First-principles data

## Cu6AgAu5 in Cmmm
DFT (r2SCAN) results
mean atoms-in-molecules (AIM) charge on Cu: 0.33 e
mean atoms-in-molecules (AIM) charge on Ag: 0.02 e
mean atoms-in-molecules (AIM) charge on Au: -0.40 e

## Ag2PdF5 in C2/c
hybrid DFT (HSE06) results
theoretical bandgap energy: 2.7 eV

## Cd4Al6MoO16 in I-43m
DFT (r2SCAN) results
remark: has imaginary modes
ε_s: 7

## AgAlSe2 in P4_2/m
r2SCAN+rVV10 results
vibrational free energy at 50 K: 29 meV atom⁻¹
vibrational free energy at 100 K: 22 meV atom⁻¹
vibrational free energy at 200 K: -4 meV atom⁻¹
vibrational free energy at 298 K: -41 meV atom⁻¹
vibrational free energy at 600 K: -195 meV atom⁻¹
vibrational free energy at 1000 K: -459 meV atom⁻¹

## ScB2/6H-SiC(000-1) metal-semiconductor junction
DFT (r2SCAN) results
specific interface energy γ_i: 0.77 J/m^2

## Rb2(OH)Br in P2_1/m, rubidium vacancy (VRb), at (0.21, 0.25, 0.38) on a 2e lattice site
r2SCAN+rVV10 with HSE06 band edges results
remark: further charges may be stable
no-phonon line energy for electron trapping by the defect in charge state 0: 3.09 eV
relaxation energy E_rel (electron capture, initial charge 0): 1.12 eV
mean energy of the phonons coupled to electron capture by a center of charge 0: 48 meV
Huang–Rhys factor (lower bound) for electron capture in the 0 charge state: 23.5
classical barrier for electron capture by multiphonon emission at a center of charge 0: 0.87 eV
PL peak position for radiative electron capture by the 0 charge state: 1.97 eV

## ScTa6Ge in Pm
DFT (r2SCAN) results
D_calc: 13.55 g/cm³
E_hull (compound itself excluded from the hull): 43 meV atom⁻¹
cohesive energy of the solid: 7.17 eV/atom
electronic DOS g(E_F): 1.01 per eV per atom

## Sc6Ge2SbTe3 in C2/m
DFT (r2SCAN) results
ε_2^inter(3 eV): 12
ε_2^inter(5 eV): 7.8